formula, space group, case, method, result
Hf2Zr2NbN5, "I4mm, #107", "C(N) (next to 4 Hf and 2 Zr), 1 out of 25", r²SCAN+D3(BJ), substitution energy 1.4 eV
K2GeH2, "P-1, #2", -, r2SCAN meta-GGA, optical transmission window width above the lowest-energy plasmon 1.84 eV; energy width of the hyperbolic regime 0.25 eV; chroma 15; lightness index L* 34; red–green coordinate a* 14; CIELAB b* -4